r²SCAN predicts that Cd2Zn4S2TeSe3 (C2) has a density of 5.171 g/cm³, a mean distance to the nearest neighbour of 2.463 Å, a lattice constant a of 5.791 Å, a lattice constant b of 17.53 Å, a lattice constant c of 5.789 Å and a β of the conventional cell of 90.41 °.
r²SCAN+rVV10 predicts that a-SnO2-ZnO-Ga2O3 (26.3 mol% ZnO and 5.3 mol% Ga2O3, balance SnO2) (remark: a learned potential made the glass) has a density of 6.32 g/cm³.
r²SCAN gives Zr4Ga2S (C2/m) a density of 6.52 g/cm³, an energy above competing phases of 30 meV/atom, a cohesive energy of 5.43 eV/atom and a states at Fermi level of 0.69 per eV per atom.
r²SCAN predicts that ordered In0.25Al0.75Bi (I-42m) has a density of 6.35 g/cm³, an energy above competing phases of 3 meV/atom, a cohesive energy of 2.81 eV/atom and a states at Fermi level of 0.00 per eV per atom.